First-principles data

With DFT-r2SCAN, we obtain for V3Te(110) (Pm-3n) (terminated by a half layer of Te, with V beneath) an average surface stress (fxx + fyy)/2 (positive in tension) of 3.5 N/m.

With DFT-r2SCAN, we obtain for DyOs2Si2(103) (I4/mmm) (Os-terminated, with Si beneath) an average surface stress (fxx + fyy)/2 (positive in tension) of 0.4 N/m.

Calculations on Cr3N2(01-12) (R-3c) (terminated by a half layer of Cr, with N beneath) with DFT-r2SCAN yield an average surface stress (fxx + fyy)/2 (positive in tension) of 0.8 N/m.

Calculations on Ni(VO)2(PO4)2(010) (P2_1/c) (terminated by a half layer of O, with V beneath) with r²SCAN+U yield an average surface stress (fxx + fyy)/2 (positive in tension) of -0.3 N/m.

Calculations on Y6RuO12(0001) (R-3) (terminated by 3 O, with 3 O and 3 Y beneath) with DFT-r2SCAN yield an average surface stress (fxx + fyy)/2 (positive in tension) of 1.5 N/m.

Calculations on AgGaSeS(010) (Cc) (AgSe-terminated, with Ga beneath) with DFT-r2SCAN yield an average surface stress (fxx + fyy)/2 (positive in tension) of 0.5 N/m.

With r²SCAN+rVV10, we obtain for rock-salt PbSe(100) (PbSe-terminated, with PbSe beneath) an average surface stress (fxx + fyy)/2 (positive in tension) of 0.1 N/m.

With DFT-r2SCAN, we obtain for Ti2Sn(10-10) (P6_3/mmc) (terminated by a half layer of Ti, with TiSn beneath) an average surface stress (fxx + fyy)/2 (positive in tension) of 0.3 N/m.